formula & symmetry & case & method & remark & surface energy [J/m2] \\
\hline
(0001) Ti$_6$Sn$_2$N surface & P$\bar{3}$m1 & Ti$_3$Sn termination above N & r2SCAN & - & 1.66 \\
(010) CoGa$_2$ surface & Fddd & slab thickness = 4.3 Å & AM05 & doubtful: it includes the strain energy of another functional's geometry & 1.59 \\